crystal, space group, theory, cohesive-energy deficit in the random-phase approximation (RPA) [eV atom⁻¹]
PN2H (phosphorus nitride imide), "P2_12_12_1, no. 19", derived from diffusion Monte Carlo on cohesion (with LDA's fixed nodes) and from the RPA on formation and cohesion (on r2SCAN's orbitals), 0.19
Ba3MgO4, "Amm2, no. 38", derived from diffusion Monte Carlo on cohesion (with LDA's fixed nodes) and from the RPA on formation and cohesion (on r2SCAN's orbitals), 0.15
C6H6O8N4, P-1, derived from diffusion Monte Carlo on cohesion (with LDA's fixed nodes) and from the RPA on formation and cohesion (on r2SCAN's orbitals), 0.20